DFT-r2SCAN run on Al6Ni5(01-12) in P-3m1, #164, spin polarization neglected finished: surface energy = 1.92 J/m2
TM run on Co2NiW(100) in I4/mmm, #139, 9.0 Å thick (remark: doubtful: it includes the strain energy of another functional's geometry) finished: surface energy = 3.77 J/m2
r2SCAN+rVV10 run on S2Tb(111) in P4/nmm, #129 finished: surface energy = 0.69 J/m2
DFT-r2SCAN run on CsNdTe2 in R-3m, (10-11) surface finished: surface energy = 0.35 J/m2